Simulation summary

Task: estimate the DFT-LDA result for CdI2 (space group R-3m).
Answer: unit cell volume (hexagonal axes) 607.0 Å³ and number of atoms in the cell 18

Task: estimate the r2SCAN+rVV10 result for Ag6O8Te (space group R-3).
Answer: conventional cell volume (hexagonal axes) 603.5 Å³ and number of atoms in the cell 45